Simulation summary

Crystal & Symmetry & Method & Highest polar longitudinal frequency [cm-1] \\
\hline
tetragonal LiNdTiO$_{4}$ & #129 & r²SCAN & 883 \\